Simulation summary

1. BI₃ in P6₃/m, pressure: 8 GPa: vdW-DF-C09 lowest optical phonon at the zone centre (negative if imaginary) 57.94 cm⁻¹
2. Ru₂HfB₂ in I4/mmm, pressure: 4 GPa: HSE06 hybrid DFT lowest optical phonon at the zone centre (negative if imaginary) 114.3 cm⁻¹
3. Na2SiTeO6 in R3: SevenNet-0 (machine-learned potential) lowest optical phonon at the zone centre (negative if imaginary) 170.9 cm⁻¹
4. MgNiSc in P-62m: PET-OMat-S (machine-learned potential) lowest optical phonon at the zone centre (negative if imaginary) 108.7 cm⁻¹
5. AlCuNiHf in F-43m: DFT (PBEsol) lowest optical phonon at the zone centre (negative if imaginary) 129.9 cm⁻¹
6. Al₃PAs₂ in I-4m2, biaxially strained by +0.8% in the (110) plane: PET-OMat-S+D3(BJ) (machine-learned potential) lowest optical phonon at the zone centre (negative if imaginary) 86.16 cm⁻¹, mean lattice thermal conductivity at 300 K 46.46 W/(m K), lattice thermal conductivity across the c axis at 300 K 51.18 W/(m K), mean lattice thermal conductivity at 300 K with a single isotope of each element 46.46 W/(m K)
7. AuAg₂Zr in I4/mmm: EAM (force field) (remark: doubtful: it relaxed to a cell whose proportions differ from the given one's by over 8%) lowest optical phonon at the zone centre (negative if imaginary) 83.40 cm⁻¹
8. Mg2ZnC3N6 in C2/m, at 16 GPa: HSE06 hybrid DFT lowest optical phonon at the zone centre (negative if imaginary) 154.8 cm⁻¹
9. In2Ga2PAs3 in P3m1, +3.6% uniaxial strain along [0001]: DFT-LDA lowest optical phonon at the zone centre (negative if imaginary) 39.75 cm⁻¹
10. W₂BiNaO₈ in I-4: DFT (PBEsol) lowest optical phonon at the zone centre (negative if imaginary) 62.21 cm⁻¹, mean electronic relative permittivity 4.891, long-wavelength refractive index (mean over directions) 2.212, birefringence (extraordinary less ordinary index) -0.062
11. PdV₂BaO₈ in P-3, biaxially strained by -2% in the (11-20) plane: r2SCAN meta-GGA lowest optical phonon at the zone centre (negative if imaginary) 84.75 cm⁻¹, mean electronic relative permittivity 5.316, long-wavelength refractive index (mean over directions) 2.306
12. NbNaS₃ in Amm2: DFT (PBEsol) lowest optical phonon at the zone centre (negative if imaginary) -41.12 cm⁻¹
13. BeCu2Cl4 in I-42m, at 16 GPa: HSE03 lowest optical phonon at the zone centre (negative if imaginary) 53.88 cm⁻¹
14. SrAg6F8 in R-3, -3% uniaxial strain along [1-100]: DFT (PBEsol) lowest optical phonon at the zone centre (negative if imaginary) 35.87 cm⁻¹
15. Mo₂ZrS₈ in C2/m: rVV10 lowest optical phonon at the zone centre (negative if imaginary) 46.49 cm⁻¹
16. Ag₂LaSrSb₂ in P-3m1, with the lattice vectors of SrLaPd₂Sb₂: SevenNet-l3i5 (machine-learned potential) lowest optical phonon at the zone centre (negative if imaginary) 57.18 cm⁻¹